rhombohedral Li$_{2}$Ca$_{5}$ [R$\bar{3}$m, No. 166] by r²SCAN+rVV10 -> conventional cell volume (hexagonal axes, Z = 3) 789.8 Å³
hexagonal Au$_{5}$Cu [P$\bar{6}$2m, No. 189] by EAM (force field) -> cell volume V (Z = 1) 97.27 Å³, volume per atom 16.21 Å³
4H-PbI$_{2}$ [P6$_{3}$mc, No. 186] by optB86b-vdW -> volume of the unit cell (6 atoms) 253.6 Å³, volume per atom 42.27 Å³
Y5Se [Cm] by DFT-r2SCAN -> volume of the unit cell 367.7 Å³, number of atoms in the cell 12
beta-Sn [I41/amd] by SCAN -> unit cell volume 109.8 Å³, number of atoms in the cell 4, volume per atom 27.45 Å³
cubic perovskite CsSnF$_{3}$ by PBE+SOC -> conventional cell volume (5 atoms) 110.9 Å³, volume per atom 22.19 Å³
rhombohedral BaIrNiAg [R3m, No. 160] by DFT (LDA) -> unit cell volume (hexagonal axes) 254.5 Å³, number of atoms in the cell 12
rhombohedral PbAl$_{7}$ [R$\bar{3}$m, No. 166] by DFT-r2SCAN -> cell volume (hexagonal axes, Z = 3) 443.4 Å³
monoclinic In$_{4}$Al$_{2}$NSb$_{2}$As$_{3}$ [Pm, No. 6] by DFT-PBEsol -> conventional cell volume 309.6 Å³, number of formula units Z 1
tetragonal In$_{3}$NSb$_{2}$ [I$\bar{4}$m2, No. 119] by PET-MAD-S 1.6 (machine-learned potential) -> unit cell volume 325.3 Å³, number of formula units Z 2
monoclinic Bi$_{6}$Mo$_{2}$TeO$_{18}$ [Pc, No. 7] by DFT-r2SCAN -> conventional cell volume 737.6 Å³, number of atoms in the cell 54
tetragonal ThGeTe$_{4}$ [P4mm, No. 99] by r²SCAN+D4 -> conventional cell volume (6 atoms) 183.4 Å³, volume per atom 30.57 Å³